Calculated properties

tetragonal Cd4HgTe5 (I-4) by r2SCAN+rVV10 => cell volume (20 atoms) 693.4 Å³, volume per atom 34.67 Å³
pyrochlore Nd2O7Zr2 by LAK => cell volume (Z = 8) 1259 Å³
tetragonal AgIn3La4 (P4/mmm) by DFT (r2SCAN) => cell volume (Z = 1) 240.6 Å³
NaCo5O6 (P1) by r2SCAN+U => cell volume (12 atoms) 147.1 Å³, volume per atom 12.26 Å³
MgZn2P2 (C2/m) by DFT (r2SCAN) => cell volume (Z = 2) 172.2 Å³, volume per atom 17.22 Å³
Pb2ZrNbO6 (R3m) by DFT-PBEsol => cell volume (hexagonal axes) 415.2 Å³, number of atoms in the cell 30
CuMn7O12 (Imm2) by DFT (r2SCAN) => cell volume (Z = 2) 385.6 Å³
tetragonal AsCuOTh (P4/nmm) by DFT (r2SCAN) => cell volume (Z = 2) 132.9 Å³
trigonal Cd2O4Si (P-3m1) by PET-OMAD-S (machine-learned potential) => cell volume (Z = 2) 184.1 Å³
rhombohedral O5SbSiTl (R-3) by r2SCAN+rVV10 => cell volume (hexagonal axes, 96 atoms) 1549 Å³, volume per atom 16.14 Å³
wurtzite BeTe by WC => cell volume (4 atoms) 88.45 Å³
orthorhombic BaCa3O4 (Cmmm) by DFT-PBEsol => cell volume (16 atoms) 247.1 Å³